Calculated properties

PBEsol predicts that In2Ga4AlP7 (space group Imm2) has a cell volume (Z = 2) of 604.1 Å³ and a volume per atom of 21.58 Å³.
SevenNet-0 (machine-learned potential) predicts that ScCu2InO4 (space group #12) has a unit cell volume of 218.8 Å³ and a number of formula units Z of 2.
r²SCAN predicts that CaNi10Zn19 (space group #2) has a volume of the unit cell (Z = 1) of 398.4 Å³ and a volume per atom of 13.28 Å³.
r²SCAN gives ReTc2Si (space group #123) a conventional cell volume (4 atoms) of 54.24 Å³ and a volume per atom of 13.56 Å³.
rVV10 gives Sn4TiS4Se6 (space group #156) a volume of the conventional unit cell of 373.5 Å³, a number of formula units Z of 1 and a volume per atom of 24.90 Å³.
r²SCAN gives ZrNbW14 (space group Cmmm) a conventional cell volume (Z = 2) of 521.3 Å³.
r²SCAN predicts that Gd3Au4Cd (space group #229) has a volume of the unit cell of 363.4 Å³ and a number of atoms in the cell of 16.
MACE-MPA-0 (machine-learned potential) gives cubic CdHfO3 a cell volume of 68.39 Å³ and a number of atoms in the cell of 5.
r2SCAN+rVV10 predicts that HfBeBi (space group #63) has a unit cell volume (Z = 4) of 249.5 Å³.
HISS predicts that Zr3TaC (space group #221) has a cell volume V (5 atoms) of 93.67 Å³.
PBE predicts that TiAl2 (space group #225) has a unit cell volume (12 atoms) of 239.1 Å³.
r2SCAN+U+rVV10 predicts that NaV3Br8 (space group R-3m) has a volume of the conventional unit cell (hexagonal axes, Z = 3) of 948.2 Å³.
EAM (force field) predicts that W2CuPd3 (space group #25) has a unit cell volume (6 atoms) of 93.32 Å³.
r²SCAN predicts that Ag2Sn (space group #139) has a cell volume V (6 atoms) of 119.5 Å³.
LDA predicts that Ti3Nb3Ge2Si (space group #189) has a conventional cell volume of 141.0 Å³, a number of formula units Z of 1 and a volume per atom of 15.66 Å³.
r²SCAN predicts that ZrS2 (space group P21/m) has a conventional cell volume of 123.2 Å³ and a number of formula units Z of 2.
TPSS predicts that TiPt2Ni (space group #139) has a cell volume of 112.0 Å³ and a number of atoms in the cell of 8.
HSE06 gives Na2SnCl4 (space group #65) a cell volume of 388.7 Å³ and a number of formula units Z of 2.
PBE predicts that HfZrN2 (space group #123) has a volume of the unit cell of 47.59 Å³ and a number of atoms in the cell of 4.
RPBE predicts that NbWC2 (space group P4/mmm) has a cell volume V of 44.17 Å³, a number of atoms in the cell of 4 and a volume per atom of 11.04 Å³.
r²SCAN predicts that LaAg4Al (space group Cmmm) has a volume of the unit cell of 247.7 Å³ and a number of formula units Z of 2.
r2SCAN+rVV10 predicts that SnSi2O5 (space group #5) has a unit-cell volume (160 atoms) of 2176 Å³.
PBEsol gives Fe3In4 (space group #12) a unit cell volume of 715.8 Å³ and a number of formula units Z of 6.
r²SCAN predicts that Ti3S (space group #82) has a unit cell volume of 481.9 Å³, a number of atoms in the cell of 32 and a volume per atom of 15.06 Å³.
r2SCAN+rVV10 predicts that Cu(OH)F (space group #4) has a volume of the conventional unit cell of 71.52 Å³, a number of formula units Z of 2 and a volume per atom of 8.940 Å³.
SevenNet-0+D3(BJ) (machine-learned potential) gives C2HgN2Se2 (space group #12) a cell volume V (Z = 2) of 299.3 Å³ and a volume per atom of 21.38 Å³.
GFN1-xTB (tight binding) gives wurtzite BP a volume of the conventional unit cell of 47.93 Å³ and a number of formula units Z of 2.
PBEsol gives fluorite-type PtAl2 a unit cell volume (Z = 4) of 205.9 Å³ and a volume per atom of 17.15 Å³.
optB88-vdW predicts that WReS2Te2 (space group #187) has a conventional cell volume of 135.5 Å³ and a number of formula units Z of 1.
r2SCAN+U predicts that Cu6FeO8 (space group #225) has a volume of the unit cell (Z = 4) of 743.4 Å³.
PBEsol gives B5AlN4As2 (space group #146) a unit cell volume (hexagonal axes, 36 atoms) of 342.2 Å³.
r²SCAN gives LiScAs2O7 (space group C2) a unit cell volume of 274.1 Å³ and a number of formula units Z of 2.